First-principles data

Crystal  Space group  Functional  Result  measured
Na5InCl8 (sodium indium chloride)  No. 65  DFT-r2SCAN  shear modulus G 11 GPa; tensile modulus 27 GPa  -
CaRu4B4  P42/n  DFT-r2SCAN  shear modulus G 85.9 GPa; tensile modulus 229 GPa; Poisson's ratio ν 0.33; calculated density 7.30 g/cm^3; bulk modulus B 223 GPa; universal anisotropy factor AU 0.33  -
LiMg3VO5  Cm  r2SCAN+U  shear modulus G 121 GPa; tensile modulus 290 GPa  -
Ba2Zn4GaSi3 (barium zinc gallium silicide)  No. 115  DFT-r2SCAN  shear modulus G 35.3 GPa; tensile modulus 89.2 GPa; Poisson's ratio ν 0.26; calculated density 5.51 g/cm^3; bulk modulus B 63.2 GPa; universal anisotropy factor AU 0.15  -
SrCaO2 (strontium calcium oxide)  No. 141  DFT-r2SCAN  shear modulus G 68 GPa; tensile modulus 167 GPa  -
lithium oxide (Li2O)  No. 189  DFT-r2SCAN  shear modulus G 60 GPa; tensile modulus 147 GPa  Li2O (Fm-3m): Young's modulus = 140 GPa (ceramic)
CaCoRuSi2  I-4m2  DFT-r2SCAN  shear modulus G 76.0 GPa; tensile modulus 189 GPa; Poisson's ratio ν 0.24; calculated density 5.35 g/cm^3; bulk modulus B 119 GPa; universal anisotropy factor AU 0.32  -
Np2PON  No. 156  DFT-r2SCAN  shear modulus G 82.2 GPa; tensile modulus 206 GPa; Poisson's ratio ν 0.25; calculated density 10.5 g/cm^3; bulk modulus B 138 GPa; universal anisotropy factor AU 0.05  -